{"formula": "Ac2CoFeO6", "sg": "#123", "xc": "HSE", "sizes of the largest moments within atomic spheres (Fe) [μB]": 3.95, "sizes of the largest moments within atomic spheres (Co) [μB]": 0.14}
{"formula": "CsTlUCl6", "sg": "#163", "xc": "HSE", "sizes of the largest moments within atomic spheres (U) [μB]": 1.88}
{"formula": "RaYb2Mn2O7", "sg": "#139", "xc": "HSE", "sizes of the largest moments within atomic spheres (Mn) [μB]": 3.48, "sizes of the largest moments within atomic spheres (Yb) [μB]": 0.98}
{"formula": "Sr2La2MgMnO8", "sg": "#123", "xc": "HSE", "sizes of the largest moments within atomic spheres (Mn) [μB]": 2.62}